First-principles data

GaCuRh2 (space group Fm-3m) by r²SCAN -> energy to give off solid Ga 1.62 eV per atom